DFT results

Calculations on ScZn2Ge (P4/mmm) with DFT-r2SCAN yield a λ⟨ω²⟩ (r2SCAN) of 114 meV² and a logarithmic moment ω_log of the Eliashberg spectral function at the r2SCAN level of 16.1 meV.
Calculations on YAlGe (Cmcm) with DFT-r2SCAN yield a λ⟨ω²⟩ (r2SCAN) of 138 meV² and a logarithmic moment ω_log of the Eliashberg spectral function at the r2SCAN level of 19.7 meV.